Simulation summary

compound, symmetry, functional, result
bismuth tungsten oxide, Aea2, DFT-r2SCAN, volume of the conventional unit cell 502.2 Å³; number of formula units Z 4
Cu2CN2, I4/mmm, WC, volume of the conventional unit cell 120.1 Å³; number of atoms in the cell 10
Y2CN2O2, P-3m1, DFT-HSE06, cell volume (7 atoms) 96.97 Å³; volume per atom 13.85 Å³
PdIrNi2Ge2, P-6m2, DFT-r2SCAN, volume of the unit cell (Z = 1) 80.09 Å³; volume per atom 13.35 Å³